Calculated properties

[HSE06] NaBaP3O9·3H2O (P-1, no. 2): theoretical Eg^dir = 7.27 eV, theoretical SOC-corrected band gap = 7.23 eV
[r2SCAN+rVV10 with HSE06 band edges] Hf3ZrS8 (R-3m), Nb on Zr's site, in the growth that favours it most (remark: further charges may be stable): formation energy with the Fermi level at midgap = 0.48 eV
[HSE06] RbZn2HP2O8 (P-1, no. 2), (010) surface, O-terminated, with ZnO beneath, from the bulk band edges: surface electron affinity = 1.78 eV
[r2SCAN] NiHg4Ag8Ge3O16 (P1, no. 1): compression modulus = 71 GPa
[LAK] Mg2HgSe2Te (Cmc21): harmonic mean of the directional hole effective masses = 0.511 mₑ
[HSE06] baddeleyite (zirconia), nitrogen–chlorine complex (N_O–Cl_O) (remark: the host may rearrange around Cl_O–N_O(+2)): (3+/2+) level relative to the valence band maximum = 1.81 eV, (3+/2+) level's depth below the conduction band minimum = 3.40 eV, (2+/0) level relative to the valence band maximum = 1.86 eV, (2+/0) level's depth below the conduction band minimum = 3.35 eV
[r2SCAN] Ru3Zr7 (P6_3mc, no. 186): unscreened intraband plasma energy = 1.97 eV, lowest plasmon frequency = 16.75 eV, opaque-surface solar absorptance α_sol = 37 %, visible transmittance T_vis at a film thickness of 10 nm = 15 %, hyperbolic window width = 0.00 eV, mean ε2 over 800–2500 nm (interband only, no Drude term) = 57
[HSE06] KCu2NbSe4 (Ama2), Ba on K's site (remark: further charges may be stable): (+/0) level relative to the valence band maximum = 2.06 eV, (+/0) level's depth below the conduction band minimum = 0.16 eV
[r2SCAN+D3(BJ)] Nb2CP2 (C2/m, no. 12): N(E) within ~0.2 eV of EF = 0.254 states/eV per atom
[mBEEF] SnGaAuS4 (I-4, no. 82): effective mass of electrons = 0.21 mₑ
[PBEsol] Pb4Pd3 (C2/m, no. 12): N(E) within ~0.2 eV of EF = 0.442 states/eV per atom
[r2SCAN] Ir2NiY2 (C2/c, no. 15): shortest Ni–Ir bond length = 2.53 angstrom, shortest Y–Ir bond length = 2.87 angstrom
[r2SCAN+rVV10] C8H5ClO3 (P2_1/c, no. 14): n-type DOS effective mass = 12 mₑ, NC (300 K) = 9.8e+20 cm⁻³, ΔE to next CB = 0.00 eV, effective mass of holes = 9.5 mₑ, mdh* = 10 mₑ, effective density of states in the valence band at 300 K = 8e+20 cm⁻³
[r2SCAN+rVV10] difluorophenol (P2_12_12_1, no. 19): Bader volume averaged over C sites = 9.9 Å3, Bader volume averaged over H sites = 4.9 Å3, Bader volume averaged over O sites = 15.0 Å3, Bader volume averaged over F sites = 15.7 Å3
[r2SCAN] ThK5F9 (Cmc2_1, no. 36): root-mean-square displacement of potassium atoms along a at 298 K = 0.131 angstrom, rms displacement of K along the b axis at 298 K = 0.129 angstrom, rms displacement of K along c at 298 K = 0.167 angstrom, root-mean-square displacement of thorium atoms along a at 298 K = 0.091 angstrom, rms displacement of Th along the b axis at 298 K = 0.093 angstrom, rms displacement of Th along c at 298 K = 0.109 angstrom
[LDA] Hg2PbSSe2 (Cmc2_1, no. 36) (remark: doubtful): harmonic mean of the directional hole effective masses = 1.205 mₑ
[r2SCAN] WV5Si2 (P-4m2, no. 115): C11 = 378 GPa, C12 = 143 GPa, C13 = 142 GPa, C33 = 390 GPa, C44 = 104 GPa, C66 = 97.2 GPa
[r2SCAN+D3(BJ)] bismuth niobate (Pbcn, no. 60): softest optical mode frequency at q = 0 (negative if unstable) = -38.00 cm-1, average ε∞ = 5.756, directionally averaged long-wavelength refractive index = 2.399
[r2SCAN] Pd2NbTi (P4/mmm, no. 123): shear modulus = 68.0 GPa, Young's modulus E = 182 GPa, transverse contraction ratio = 0.34, calculated density = 9.32 g/cc, bulk modulus = 186 GPa, universal anisotropy = 2.0
[r2SCAN] GaAcO3 (Pm-3m, no. 221): ΔE_hull = 0.0 meV atom⁻¹, cohesive energy (E_coh) = 5.94 eV atom⁻¹, calculated density = 9.33 g/cc, SOC-corrected formation energy = -2.957 eV atom⁻¹
[r2SCAN] ordered AuIn0.8Ga0.2 (P1, no. 1): Au 5d contribution to N(EF) in states per eV per Au atom = 0.075, In 5s contribution to N(EF) in states per eV per In atom = 0.13, In 5p contribution to N(EF) in states per eV per In atom = 0.34, Ga 4s contribution to N(EF) in states per eV per Ga atom = 0.11, Ga 4p contribution to N(EF) in states per eV per Ga atom = 0.36
[r2SCAN+U+rVV10 shifted to the HSE06 gap] Fe2MnCsBr8 (Cm, no. 8): n (λ = 589 nm, E at 18° to c) = 2.01, refractive index at 589 nm for light polarized along b = 2.07, refractive index for 589 nm light polarised at an angle of 29° to the a-axis = 2.16
[HSE06] terbium bismuthide (Fm-3m, no. 225), positive charge carriers (holes): (S²σ/τ)_max at T = 300 K = 0.17 ×10¹⁰ W/(m K² s), (S²σ/τ)_max at T = 600 K = 0.79 ×10¹⁰ W/(m K² s), (S²σ/τ)_max at T = 900 K = 1.8 ×10¹⁰ W/(m K² s)
[r2SCAN+rVV10] OsCe3I3 (P2_1/m, no. 11): hole effective mass along b = 6.3 mₑ, mh* (∥ c) = 14 mₑ, effective mass of holes normal to the (100) plane = 32 mₑ
[r2SCAN] Mn2LaSi2C (P4/mmm, no. 123), alternating spin-up and spin-down (100) planes (remark: doubtful: it includes the strain energy of another functional's geometry): E − EFM (FM-initialized reference) = 81.12 meV per Mn atom
[r2SCAN] SrZnOSe (Pnma): hole effective mass along b = 0.29 mₑ, mh* (∥ c) = 1.4 mₑ, a-axis hole effective mass = 3.1 mₑ
[r2SCAN] AgBa2O2F (R-3m, no. 166): rms atomic displacement of silver per Cartesian direction at 298 K = 0.148 angstrom, rms atomic displacement of barium per Cartesian direction at 298 K = 0.126 angstrom, rms atomic displacement of oxygen per Cartesian direction at 298 K = 0.136 angstrom, rms atomic displacement of fluorine per Cartesian direction at 298 K = 0.165 angstrom
[r2SCAN] Sn16MoGe8Si7 (P-4, no. 81): net magnetization = 0.00 μ_B/atom
[r2SCAN+rVV10] NpSrK2S4 (P2/m, no. 10): ΔE_hull = 26 meV atom⁻¹, cohesive energy (E_coh) = 4.55 eV atom⁻¹, calculated density = 4.01 g/cc, SOC-corrected formation energy = -1.935 eV atom⁻¹
[r2SCAN+U] lithium bismuthate (Pnna, no. 52): net magnetization = 0.00 μ_B/atom
[r2SCAN] fluorite calcium fluoride, interstitial fluorine (remark: the host may rearrange around F_i(+1)): (+/0) level relative to the valence band maximum = -0.15 eV
[r2SCAN] TlTeS (P1, no. 1), (001) in-plane biaxial strain of +1.5%: energy relative to the unstrained structure = 0.942 meV atom⁻¹, direction-averaged in-plane stress σip (positive for tension) = 0.310 GPa